Calculated properties

Within r²SCAN, intermetallic RhCu6Au in #123 is found to have an absorption of a small sphere in water (400 to 700 nm) of 18 μm²/μm³ and an absorption of a small sphere in water (700 to 1350 nm) of 4.0 μm²/μm³. yttrium bismuth chromium oxide (YBi3Cr4O12) in #6 was studied in r2SCAN+U and HSE06, where its elastic constant (C11) equals 307 GPa, its elastic constant (C12) equals 129 GPa, its elastic constant (C13) equals 158 GPa, its elastic constant (C22) equals 336 GPa, its elastic constant (C23) equals 125 GPa and its elastic constant (C33) equals 285 GPa. palladium bismuth arsenide (Pd3Bi2As2) in #14 was studied in r²SCAN, where its electrons per atom (filled shells, As 4s) equals 1.7, its band centre from the Fermi level (filled shells, As 4s) equals -11.27 eV, its electrons per atom (filled shells, As 4p) equals 3.4 and its band centre from the Fermi level (filled shells, As 4p) equals -3.62 eV. KNaSe2O7 in P-1 was studied in r²SCAN, where its volume equals 15.1 Å³ per atom.